Computed values

tolovkite (IrSSb) was studied in r²SCAN with spin-orbit coupling, where its CBM spin splitting (r2SCAN) equals 72 meV, its VB-edge spin splitting Δv from r2SCAN equals 236 meV and its r2SCAN VBM valley splitting equals 0.000 meV.

Al2Cu2MgTe5 (space group C2) was studied in r²SCAN with spin-orbit coupling, where its CBM spin splitting (r2SCAN) equals 0.000 meV, its r²SCAN conduction-band-edge Rashba constant equals 0.04 eV Å and its r2SCAN VBM valley splitting equals 0.000 meV.

CsBrO3 (space group R3m) was studied in r²SCAN with spin-orbit coupling, where its CBM spin splitting (r2SCAN) equals 7 meV, its r2SCAN share of the spin texture along one axis near the VBM equals 50 %, its VB-edge spin splitting Δv from r2SCAN equals 6 meV, its r²SCAN conduction-band-edge Rashba constant equals 0.18 eV Å and its r2SCAN-calculated Rashba SOC parameter α of the VB edge equals 0.09 eV Å.

Within r²SCAN with spin-orbit coupling, IrSnTa (space group F-43m) is found to have a CBM spin splitting (r2SCAN) of 0.000 meV, a VB-edge spin splitting Δv from r2SCAN of 58 meV, a r²SCAN conduction-band-edge Rashba constant of 0.00 eV Å, a r2SCAN-calculated Rashba SOC parameter α of the VB edge of 0.40 eV Å and a r2SCAN VBM valley splitting of 0.000 meV.